DFT results

With LAK, we obtain for MgPd5Te (magnesium palladium telluride) [P4/mmm] a volume of the conventional unit cell (Z = 1) of 128.0 Å³.
Calculations on VNi4Zn [C2/m] with r2SCAN meta-GGA yield a conventional cell volume (12 atoms) of 133.8 Å³.
Calculations on SrNbWO6 (strontium niobium tungsten oxide) [P4/nmm] with r2SCAN meta-GGA yield a conventional cell volume of 241.6 Å³ and a number of formula units Z of 2.
Calculations on Zr3C2 (zirconium carbide) [R-3m] with OFR2 yield a volume of the unit cell (hexagonal axes, Z = 3) of 233.2 Å³.
Calculations on SrMo2SiGeC [P4mm] with r2SCAN meta-GGA yield a unit cell volume of 101.3 Å³, a number of atoms in the cell of 6 and a volume per atom of 16.88 Å³.
Calculations on Ba3In2O6 (barium indium oxide) [I4/mmm] with r2SCAN meta-GGA yield a unit cell volume (22 atoms) of 383.3 Å³ and a volume per atom of 17.42 Å³.
With MACE-MPA-0 (machine-learned potential), we obtain for W2TeMoO12 [Pmmm] a unit cell volume (16 atoms) of 228.2 Å³.
Calculations on V3Sn [Cmcm] with r2SCAN meta-GGA yield a conventional cell volume of 247.7 Å³, a number of atoms in the cell of 16 and a volume per atom of 15.48 Å³.
Calculations on Au2GaAlSe4 [I-42m] with r2SCAN meta-GGA yield a unit cell volume of 391.1 Å³ and a number of atoms in the cell of 16.
With r2SCAN+rVV10, we obtain for Sr3In2P4 [Pnnm] a conventional cell volume (18 atoms) of 479.3 Å³.
With r2SCAN meta-GGA, we obtain for Cu3N [Pm-3m] a unit cell volume (Z = 1) of 54.33 Å³.
With PET-OMAD-S (machine-learned potential), we obtain for SrCd2As2 [P-3m1] a cell volume V of 125.2 Å³, a number of formula units Z of 1 and a volume per atom of 25.03 Å³.
Calculations on PdIn4 [Ccce] with DFT (PBE) yield a cell volume of 494.5 Å³, a number of formula units Z of 4 and a volume per atom of 24.72 Å³.
With DFT (PBEsol), we obtain for rock salt VC [Fm-3m] a unit cell volume (Z = 4) of 69.78 Å³.
Calculations on intermetallic RuGa2 [Fddd] with r2SCAN meta-GGA yield a cell volume V (Z = 8) of 336.0 Å³.
With r2SCAN meta-GGA, we obtain for CaZn2P2 (calcium zinc phosphide) [P-3m1] a conventional cell volume (Z = 1) of 95.00 Å³.
Calculations on intermetallic WNi6Zn [P4/mmm] with r2SCAN meta-GGA yield a conventional cell volume (Z = 1) of 90.16 Å³ and a volume per atom of 11.27 Å³.
Calculations on MoReP (molybdenum rhenium phosphide) [Pnma] with r2SCAN meta-GGA yield a cell volume (12 atoms) of 168.0 Å³.
Calculations on LiCa3NbN4 (lithium calcium niobium nitride) [P-1] with r2SCANh yield a unit cell volume (18 atoms) of 273.1 Å³.
With r2SCAN+rVV10, we obtain for Rb2BiSe6 (rubidium bismuth selenide) [R-3] a unit cell volume (hexagonal axes, 27 atoms) of 848.9 Å³.
Calculations on LaYLuScO6 [R3] with MACE-MPA-0 (machine-learned potential) yield a unit cell volume (hexagonal axes, Z = 3) of 480.3 Å³.
Calculations on TiMnS8 [P422] with DFT (PBEsol) yield a volume of the conventional unit cell (10 atoms) of 165.4 Å³.
With DFT-LDA, we obtain for HfZr3O8 (hafnium zirconium oxide) [C222] a unit cell volume of 332.3 Å³ and a number of formula units Z of 2.
Calculations on K2NiF4 (potassium nickel fluoride) [I4/mmm] with PET-OMat-S (machine-learned potential) (remark: not the ground state) yield a unit-cell volume (14 atoms) of 219.0 Å³ and a volume per atom of 15.65 Å³.
With r2SCAN meta-GGA, we obtain for GaOF [P21/c] a cell volume V of 141.1 Å³ and a number of atoms in the cell of 12.
With r2SCAN meta-GGA, we obtain for Li3Ba2Ca [P63/mmc] a volume of the conventional unit cell of 487.7 Å³, a number of atoms in the cell of 12 and a volume per atom of 40.64 Å³.
Calculations on ordered In0.625Al0.375N [P1] with DFT (PBEsol) yield a volume of the unit cell of 214.1 Å³, a number of atoms in the cell of 16 and a volume per atom of 13.38 Å³.
With PET-OMAD-S+D3(BJ) (machine-learned potential), we obtain for SnGeSiN4 [Pm] a unit cell volume of 173.1 Å³ and a number of atoms in the cell of 14.
Calculations on monoclinic tetrathiafulvalene (C6H4S4) with PET-MAD-S 1.6+D3(BJ) (machine-learned potential) yield a unit-cell volume (28 atoms) of 370.5 Å³.
Calculations on SrAuP (strontium gold phosphide) [I-4m2] with SevenNet-l3i5 (machine-learned potential) yield a volume of the conventional unit cell (Z = 4) of 288.1 Å³.
Calculations on W3MoS7Te [P3m1] with rev-vdW-DF2 yield a unit cell volume of 225.2 Å³, a number of formula units Z of 1 and a volume per atom of 18.76 Å³.
With r2SCAN+D4, we obtain for C10H10Cl6IN2P [C2/m] a unit cell volume (Z = 2) of 886.7 Å³.